Computed values

hexagonal In3Sb2Te in P63/mmc by DFT-r2SCAN → cell volume (Z = 2) 347.3 Å³
tetragonal strontium tin oxide by PET-OMat-S (machine-learned potential) → cell volume (Z = 4) 275.2 Å³
AuInSn2 in P-3m1 by vdW-DF-cx → volume of the conventional unit cell (Z = 1) 105.4 Å³, volume per atom 26.36 Å³
orthorhombic ordered Sn0.25Ge0.75S0.5Se0.5 in Imm2 by DFT-PBE → unit cell volume (16 atoms) 385.0 Å³
tetragonal PtCuAl2 in P4mm by MACE-MPA-0 (machine-learned potential) → unit cell volume (Z = 1) 58.17 Å³
monoclinic rubidium hexafluoroscandate in P21/c by DFT-r2SCAN → unit cell volume (Z = 2) 386.8 Å³
cubic LiTiCoSn in F-43m by DFT-r2SCAN → conventional cell volume 223.2 Å³, number of formula units Z 4
cubic AgTe in F-43m by DFT-PBE → unit cell volume 253.6 Å³, number of atoms in the cell 8, volume per atom 31.70 Å³
cubic lead(II) selenide in F-43m by LAK → conventional cell volume (8 atoms) 337.4 Å³, volume per atom 42.17 Å³
orthorhombic NaGaSSe in I212121 by DFT (LDA) → volume of the conventional unit cell (16 atoms) 374.1 Å³
tetragonal Hf2Ir in I4/mcm by r2SCAN+SOC → volume of the conventional unit cell (Z = 4) 237.6 Å³
1T-platinum(IV) sulfide by r2SCAN+D3(BJ) → unit cell volume 55.58 Å³, number of atoms in the cell 3, volume per atom 18.53 Å³